[HSE06] Ba₃TiO₅ (space group P4̄3m): formation energy per atom = -3.00 eV/atom